Simulation summary

At the r2SCAN meta-GGA level, orthorhombic ZrMnCu2Be2 in Cmmm shows a unit-cell volume (Z = 2) of 153.2 Å³ and a volume per atom of 12.77 Å³.
According to GFN1-xTB (tight binding), rhombohedral ordered AlP0.75As0.25 in R-3m has a volume of the conventional unit cell (hexagonal axes) of 409.7 Å³, a number of atoms in the cell of 24 and a volume per atom of 17.07 Å³.
According to EAM (force field), tetragonal FePt2Pd in P4/mmm (remark: not the ground state) has a volume of the unit cell (Z = 1) of 55.45 Å³.
At the r2SCAN meta-GGA level, trigonal GeSi3 in P3m1 shows a unit cell volume of 82.71 Å³ and a number of formula units Z of 1.
According to DFT (PBEsol), HFeS2 in Cmcm has a unit cell volume of 213.1 Å³ and a number of atoms in the cell of 16.
According to r2SCAN+rVV10, monoclinic C2H8N2 in P2_1/c has a cell volume V (Z = 2) of 164.6 Å³ and a volume per atom of 6.860 Å³.
According to DFT (PBE), tetragonal Cu2PbSnSe4 in I-4 has a cell volume of 442.0 Å³ and a number of formula units Z of 2.
According to r2SCAN meta-GGA, orthorhombic Ba3(O2)4 in Fmmm has a unit cell volume of 736.1 Å³, a number of atoms in the cell of 44 and a volume per atom of 16.73 Å³.
According to r2SCAN meta-GGA, rhombohedral RbThS2 in R-3m has a volume of the conventional unit cell (hexagonal axes) of 344.3 Å³ and a number of atoms in the cell of 12.
According to optB88-vdW, orthorhombic P2S3 in Pmn2_1 has a cell volume V (10 atoms) of 247.1 Å³.
At the rVV10 level, monoclinic ZrS3 in P2_1/m shows a volume of the unit cell of 171.3 Å³ and a number of formula units Z of 2.
At the MACE-MPA-0 (machine-learned potential) level, hcp Cr shows a cell volume V of 24.37 Å³ and a number of atoms in the cell of 2.
At the rVV10 level, monoclinic In2Ga2TeS5 in Cm shows a cell volume of 499.0 Å³ and a number of formula units Z of 2.
According to MACE-MPA-0 (machine-learned potential), monoclinic RuRhO4 in P2_1/c has a conventional cell volume of 131.9 Å³, a number of formula units Z of 2 and a volume per atom of 10.99 Å³.
At the HSE06 hybrid DFT level, orthorhombic Ti5NbCo6 in Immm shows a volume of the conventional unit cell of 307.0 Å³ and a number of formula units Z of 2.
At the r2SCAN meta-GGA level, tetragonal Au2CuAgIn8 in I4/mmm shows a unit cell volume (24 atoms) of 551.2 Å³.
At the HSEsol level, trigonal Ni2Zn2Ge in P-3m1 shows a volume of the unit cell (Z = 1) of 65.86 Å³.
At the r2SCAN meta-GGA level, beta-CuCl shows a unit cell volume of 77.69 Å³ and a number of formula units Z of 2.
According to r2SCAN meta-GGA, trigonal Na2IrB in P-3m1 has a unit cell volume of 79.16 Å³ and a number of formula units Z of 1.
At the r2SCAN+rVV10 level, monoclinic CsCdSbSe3 in P2_1/c shows a unit cell volume of 786.5 Å³ and a number of formula units Z of 4.
At the r2SCAN meta-GGA level, tetragonal Cu3Sn in I4/mmm shows a unit cell volume of 111.9 Å³, a number of atoms in the cell of 8 and a volume per atom of 13.99 Å³.
According to DFT-LDA, monoclinic ordered Sc0.5In0.5N in C2/m has a unit cell volume (16 atoms) of 185.9 Å³ and a volume per atom of 11.62 Å³.
At the r2SCAN+D3 level, antifluorite Na2Te shows a unit cell volume of 374.4 Å³, a number of atoms in the cell of 12 and a volume per atom of 31.20 Å³.
At the r2SCAN+SOC level, Ta5Mo3 in Pmm2 shows a cell volume of 136.0 Å³ and a number of atoms in the cell of 8.
According to r2SCAN meta-GGA, rhombohedral TiVOs6B16 in R3m has a volume of the conventional unit cell (hexagonal axes, 72 atoms) of 643.7 Å³.
At the DFT-LDA level, monoclinic CaBiO2Cl in P2_1/m shows a cell volume (10 atoms) of 188.8 Å³.
At the PET-OMat-S (machine-learned potential) level, orthorhombic ordered YFe2Si1.5Ge0.5 in Amm2 shows a unit cell volume of 303.5 Å³ and a number of atoms in the cell of 20.
According to PBE+U, CoBi2MnO6 in C2/c has a unit cell volume (Z = 4) of 490.4 Å³.
At the r2SCAN+D4 level, trigonal Ge2As2Te5 in P-3m1 shows a cell volume (Z = 1) of 257.6 Å³ and a volume per atom of 28.62 Å³.
At the HSE06 hybrid DFT level, rhombohedral LuCuO2 in R-3m shows a unit cell volume (hexagonal axes, Z = 3) of 176.1 Å³ and a volume per atom of 14.68 Å³.
At the r2SCAN+D3(BJ)-ATM level, tetragonal Mg2ScAg3 in P4/mmm shows a unit cell volume (6 atoms) of 110.5 Å³.
According to BEEF-vdW, orthorhombic TiWC in Pmn2_1 has a volume of the unit cell of 75.67 Å³ and a number of atoms in the cell of 6.